{"formula": "Mo₄Cu₂Sr₃O₁₆", "sg": "P-1", "xc": "r2SCAN+U", "total spin moment per formula unit [μB]": 0.00}